Simulation summary

When C12H20Cl2CuN4O12 (P-1) is calculated with r2SCAN+rVV10, the E(VB) − E(VB−1) in the spin channel of the valence-band maximum is 0.82 eV and the depth of the opposite-spin valence-band top below the VBM is 0.52 eV.
We ran r2SCAN+rVV10 on AgBaTe3Y (P21/m) and found that its mean Ag Bader volume is 21.4 Å^3, its mean Ba Bader volume is 28.6 Å^3, its mean Y Bader volume is 16.4 Å^3 and its mean Te Bader volume is 44.3 Å^3.
When P4Te3 (R-3m) is calculated with PBEsol (remark: doubtful: it relaxed to a cell whose proportions differ from the given one's by over 8%), the E_form is 0.17 eV per atom.
When glassy 66.7ZnO–13In2O3–20.3SiO2 (mol%) is calculated with r2SCAN (remark: a learned potential made the glass), the static relative permittivity is 11.584.
When Nb2O7SrTl2 (C2/m) is calculated with r2SCAN+rVV10, the electron m* (∥ a) is 0.39 mₑ and the b-axis electron effective mass is 0.45 mₑ.
When GeMg2PtSr (I4mm) is calculated with r2SCAN, the hyperbolic window width is 0.00 eV and the mean ε2 over 800–2500 nm (interband only, no Drude term) is 16.
When Ba2Sb2Sr (P-3m1) is calculated with LDA, the E_form is -1.04 eV per atom.
When AlCaInSe4 (I-4) (+1% (100) biaxial strain) is calculated with GLLB-SC (remark: doubtful), the harmonic mean of the directional hole effective masses is 1.510 mₑ.
When BaSbSn (P4/nmm) is calculated with r2SCAN+rVV10, the N(EF) including spin-orbit coupling is 0.43 per eV per atom.
We ran r2SCAN+U+rVV10 on RbHg2MnBr8 (P-1) and found that its valence band effective density of states Nv at 300 K is 5.3e+19 per cm³, its E(VB) − E(VB−1) in the spin channel of the valence-band maximum is 0.12 eV and its depth of the opposite-spin valence-band top below the VBM is 0.24 eV.
When Ag2Ba2NpS5 (C2/m) is calculated with r2SCAN+rVV10, the Vzz(Ag) is 6.79 ×10²¹ V/m², the asymmetry parameter of the electric field gradient at Ag is 0.28, the Vzz(Ba) is 7.51 ×10²¹ V/m², the asymmetry parameter of the electric field gradient at Ba is 0.35, the size of the Ba NMR quadrupolar coupling CQ is 42.9 MHz and the highest nuclear quadrupole resonance frequency of barium is 21.9 MHz.
We ran r2SCAN on B12ClH12Tl3 (R-3m) and found that its effective mass of electrons is 0.95 mₑ.